cubic AlP(100)/kesterite Cu2ZnSnS4(001), fit 2 by r²SCAN+rVV10 with HSE06 band edges → Ev(AlP) - Ev(Cu2ZnSnS4) -0.381 eV, Ec(AlP) - Ec(Cu2ZnSnS4) 0.554 eV
orthorhombic AlGaN2(100) [wurtzite (11-20)]/hexagonal ZnO(11-20), fit 2 by r²SCAN+rVV10 with HSE06 band edges → Ev(AlGaN2) - Ev(ZnO) 0.464 eV, Ec(AlGaN2) - Ec(ZnO) 2.33 eV
Fm-3m KI(100) on F-43m CdTe(110) by r²SCAN+rVV10 with HSE06 band edges → Ev(KI) - Ev(CdTe) -1.10 eV, Ec(KI) - Ec(CdTe) 2.32 eV
cubic Ag2O(110)/monoclinic Nb2O5(001) by r²SCAN+rVV10 with HSE06 band edges → Ev(Ag2O) - Ev(Nb2O5) 1.60 eV, Ec(Ag2O) - Ec(Nb2O5) -1.48 eV
cubic SrTiO3(100)/rhombohedral NaTmS2(10-14) by r²SCAN+rVV10 with HSE06 band edges (remark: 4f levels left out) → Ev(SrTiO3) - Ev(NaTmS2) -1.94 eV, Ec(SrTiO3) - Ec(NaTmS2) -1.77 eV
R-3c IrF3(10-11) on Fm-3m SrSe(100) by r²SCAN+rVV10 with HSE06 band edges → Ev(IrF3) - Ev(SrSe) -0.63 eV, Ec(IrF3) - Ec(SrSe) -0.34 eV
cubic ZnSe(110)/tetragonal SnO2(110), fit 2 by r²SCAN+rVV10 with HSE06 band edges → Ev(ZnSe) - Ev(SnO2) 1.85 eV, Ec(ZnSe) - Ec(SnO2) 1.34 eV
cubic AgBr(110)/monoclinic Ga2O3(100) by r²SCAN+rVV10 with HSE06 band edges → Ev(AgBr) - Ev(Ga2O3) 2.36 eV, Ec(AgBr) - Ec(Ga2O3) 0.139 eV
cubic GaAs(111)B/rhombohedral InSe(0001) by r²SCAN+rVV10 with HSE06 band edges → Ev(GaAs) - Ev(InSe) 1.35 eV, Ec(GaAs) - Ec(InSe) 1.54 eV
rhombohedral GaF3(01-12)/rhombohedral RhF3(01-12) by r²SCAN+rVV10 with HSE06 band edges → Ev(GaF3) - Ev(RhF3) -3.10 eV, Ec(GaF3) - Ec(RhF3) 1.46 eV
orthorhombic Ba2ZnBi2(010)/triclinic HfZrO4(001) [baddeleyite (001)] by r²SCAN+rVV10 with HSE06 band edges → Ev(Ba2ZnBi2) - Ev(HfZrO4) 4.55 eV, Ec(Ba2ZnBi2) - Ec(HfZrO4) -0.787 eV
rhombohedral AlF3(01-12)/tetragonal HfO2(100) by r²SCAN+rVV10 with HSE06 band edges → Ev(AlF3) - Ev(HfO2) -7.02 eV, Ec(AlF3) - Ec(HfO2) -2.58 eV
cubic Bi2Sn2O7(110)/monoclinic Sr2B2O5(001) by r²SCAN+rVV10 with HSE06 band edges → Ev(Bi2Sn2O7) - Ev(Sr2B2O5) -0.0686 eV, Ec(Bi2Sn2O7) - Ec(Sr2B2O5) -2.73 eV
F-43m GaAs(110) on P4/nmm CaHCl(001) by r²SCAN+rVV10 with HSE06 band edges → Ev(GaAs) - Ev(CaHCl) 1.90 eV, Ec(GaAs) - Ec(CaHCl) -1.72 eV
cubic SrN2O6(110)/tetragonal CuGaSe2(110) by r²SCAN+rVV10 with HSE06 band edges → Ev(SrN2O6) - Ev(CuGaSe2) -4.19 eV, Ec(SrN2O6) - Ec(CuGaSe2) 0.230 eV
cubic InP(110)/tetragonal CuGaTe2(110) by HSE06 → Ev(InP) - Ev(CuGaTe2) -0.74 eV